tetragonal InTlTe2 / r2SCAN+rVV10 / calculated band gap 0.71 eV; vs expt.: band gap = 0.86 eV (indirect)
hexagonal Ni3N, +3% biaxial strain in the (10-10) plane, other dimensions held / r2SCAN+rVV10 / density of states within about 0.2 eV of the Fermi level 0.623 states/eV per atom